Computed values

[r2SCAN+rVV10] 1T-PdSe2: absorptive part of the interband relative permittivity at 0.5 eV = 48, absorptive part of the interband relative permittivity at 0.75 eV = 55, absorptive part of the interband relative permittivity at 1 eV = 49, absorptive part of the interband relative permittivity at 1.25 eV = 41, absorptive part of the interband relative permittivity at 1.5 eV = 34, absorptive part of the interband relative permittivity at 2 eV = 31